Computed values

orthorhombic Sr5Mg2In (Pbam) | r²SCAN | EFG V_zz (Mg) 0.30 ×10²¹ V/m² | asymmetry parameter η of the Mg EFG tensor 0.08 | size of the Mg NMR quadrupolar coupling C_Q 1.46 MHz | Mg NQR frequency ν_NQR (highest line) 0.438 MHz | EFG V_zz (In) 7.07 ×10²¹ V/m² | asymmetry parameter η of the In EFG tensor 0.28
monoclinic Li3Zn2SbO6 (C2/m), substitutional Al on the Zn site (Al_Zn) | r2SCAN with HSE06 band edges (remark: further charges may be stable) | number of unpaired spins in charge state +1 0.00 | number of unpaired spins in charge state 0 1
rhombohedral CrHf3Se8 (R-3m), at T = 600 K | r2SCAN+rVV10 (remark: metallic, and in good metals electrons carry most of the heat; the lattice part leaves out scattering by electrons, so may be too high) | lattice thermal conductivity (κ_l) along [100] 3.5 W/mK | κ_L along b 3.5 W/mK | κ_L,c 0.75 W/mK
monoclinic Ba5MgS6 (C2/m) | GGA-PBEsol | softest optical mode frequency at q = 0 (negative if unstable) 17.29 cm^-1 | orientationally averaged electronic relative permittivity ε_r,∞ 5.238 | isotropically averaged refractive index n(λ → ∞) 2.289
orthorhombic C2H3P (Cmc21), under 1.5 GPa pressure | vdW-DF3-opt2 (remark: without LO-TO splitting) | top zone-centre optical mode 2927 cm^-1
vendidaite (Al2(SO4)(OH)3Cl·6H2O), (010) face, 2 H termination above 2 O | r2SCAN+rVV10 | occupied surface-state energy referenced to the valence band top 0.43 eV | isotropic part of the surface stress tensor (positive for tension) 0.4 N/m
cubic Ba2LaPtO6 (Fm-3m) | r²SCAN | barium 5d density of states at the Fermi energy per eV per barium atom 0.10 | lanthanum 5d density of states at the Fermi energy per eV per lanthanum atom 0.045 | lanthanum 4f density of states at the Fermi energy per eV per lanthanum atom 0.054 | platinum 5d density of states at the Fermi energy per eV per platinum atom 1.93 | oxygen 2p density of states at the Fermi energy per eV per oxygen atom 0.43
tetragonal KAuI2Br (I4/mmm) | r2SCAN+rVV10 | Br 4p orbital occupancy per atom 5.5 | Br 4p-band center vs. VBM (occupied states) -2.39 eV
InSb (100)/CuBS2 (103) | r2SCAN+rVV10 | ideal work of separation (W_sep) 0.63 J/m2 | shortest interfacial contact distance 2.58 Å | interfacial dipole energy -0.31 eV
orthorhombic Li4ON2 (Immm) | r²SCAN | ΔH_f -0.91 eV per atom
monoclinic Li2AlO(BO3) (P21/c) | r²SCAN | EFG V_zz (Al) 1.53 ×10²¹ V/m² | asymmetry parameter η of the Al EFG tensor 0.40 | size of the Al NMR quadrupolar coupling C_Q 5.43 MHz | Al NQR frequency ν_NQR (highest line) 1.58 MHz | EFG V_zz (B) 2.73 ×10²¹ V/m² | asymmetry parameter η of the B EFG tensor 0.38
BaY2O4 (Pnma) | r²SCAN | r2SCAN Boltzmann-transport lattice thermal conductivity κ_l along the best-conducting direction at 300 K 8.65 W/mK
MnAu (P4/mmm), (110) surface | r²SCAN | surface energy 1.17 J/m2
hexagonal Hf3Zr3MnTe2 (P-62m) | r²SCAN | second-order elastic constant C11 194 GPa | second-order elastic constant C12 95.6 GPa | second-order elastic constant C13 84.2 GPa | second-order elastic constant C33 139 GPa | second-order elastic constant C44 78.4 GPa
MgZn4S5 (I-4) | r2SCAN+rVV10 | cell volume per atom 19.9 Å³/atom
monoclinic CsBaVSe4 (P21/m) | r2SCAN+rVV10 shifted to the HSE06 gap | calculated offset of the absorption onset above the band gap 0.16 eV | lowest photon energy with direct absorption coefficient α_dir ≥ 10 μm⁻¹ 2.42 eV | direct absorption coefficient at 589 nm 2.0 per μm | ideal solar cell efficiency for a 0.5 μm thick absorber with direct absorption only 19.4 %
monoclinic C15H14FNO2 (C2) | r2SCAN+rVV10 | electron mass 6° off the ab-plane normal 3.2 m₀ | electron effective mass along b 3.7 m₀ | effective mass m_n* for electrons 6° away from the a axis 8.9 m₀
FrLiI2 (P4/nmm) | r2SCAN+rVV10 | convex hull distance ΔE_hull 7 meV atom⁻¹ | ρ_calc 4.84 g/cm3 | DFT+SOC formation energy -1.535 eV per atom
triclinic C16H20MnN10O4S2 (P-1) | r2SCAN+rVV10 | DOS effective mass m_d* of the conduction band 4.6 m₀ | effective density of states in the conduction band at 300 K 2.5e+20 cm⁻³ | spacing of the two lowest conduction bands in the spin channel of the CBM 0.16 eV | energy of the opposite-spin conduction band minimum above the CBM 0.02 eV | hole density-of-states effective mass 13 m₀ | effective DOS N_v (T = 300 K) 1.2e+21 cm⁻³
CoMn5O4 (P4mm) | r²SCAN | cell volume per atom 11.2 Å³/atom
tetragonal ordered Ge0.75Si0.25O2 (I-42m) | HSE | calculated band-gap energy 4.82 eV
ZnSbSe (Pmn21) | PET-OMat-S (machine-learned potential) (remark: doubtful: it relaxed to a cell whose proportions differ from the given one's by over 8%) | K_0 49 GPa
tetragonal ordered CdSe0.5S0.5 (P-4m2), substitutional N on the Se site (N_Se), at the allowed chemical potentials that minimize its formation energy | r2SCAN+rVV10 with HSE06 band edges (remark: further charges may be stable) | formation energy for E_F in the middle of the band gap 2.97 eV
triclinic PdS6Br2 (P-1) | SOGGA11-X | calculated band-gap energy 4.02 eV